| crystal | symmetry | theory | remark | result |
|---|---|---|---|---|
| Na2ClF | P4/mmm, No. 123 | BLYP | - | cell volume V (4 atoms) 77.66 Å³ |
| Sn2SiSe4 | Pc, No. 7 | r²SCAN | - | cell volume V 865.5 Å³; number of formula units Z 4 |
| Ga4Al2AsSb5 | C2, No. 5 | HSE06 | - | cell volume V 670.1 Å³; number of formula units Z 2 |
| PbCdS2 | Cm, No. 8 | r²SCAN | - | cell volume V (Z = 4) 410.7 Å³ |
| PdSnIn2 | Cmmm, No. 65 | LDA | doubtful: it relaxed to a cell whose proportions differ from the given one's by over 8% | cell volume V (8 atoms) 184.5 Å³ |
| rocksalt HfN | Fm-3m, No. 225 | PBE+SOC | - | cell volume V (8 atoms) 93.30 Å³; volume per atom 11.66 Å³ |
| La16In14SnRuO48 | P-1, No. 2 | HSEsol | - | cell volume V (80 atoms) 1083 Å³ |
| Ga4Se3 | Pnnm, No. 58 | vdW-DF-cx | - | cell volume V 623.0 Å³; number of formula units Z 4 |
| Ni8Zn5HgGe2 | Cmmm | r²SCAN | - | cell volume V 392.3 Å³; number of formula units Z 2; volume per atom 12.26 Å³ |
| Hf2ZrGeO8 | I-4 | r²SCAN+D3(BJ) | - | cell volume V (Z = 2) 258.9 Å³; volume per atom 10.79 Å³ |
| Y2MgGe2 | P4/mbm | r²SCAN | - | cell volume V 223.8 Å³; number of atoms in the cell 10; volume per atom 22.38 Å³ |
| Ra2MoO5 | Pna21, No. 33 | r²SCAN | - | cell volume V 531.8 Å³; number of formula units Z 4 |
| RuZr5N5 | C2/m, No. 12 | r²SCAN | - | cell volume V 282.0 Å³; number of atoms in the cell 22 |
| Rb2SrYbAs2 | P-4m2 | r²SCAN+rVV10 | - | cell volume V 218.0 Å³; number of atoms in the cell 6 |
| cubic CrN | - | PBE | not the ground state; doubtful | cell volume V 73.05 Å³; number of atoms in the cell 8 |
| Co2Ni2PtAl5 | P2/m, No. 10 | SG4 | - | cell volume V (Z = 1) 120.8 Å³ |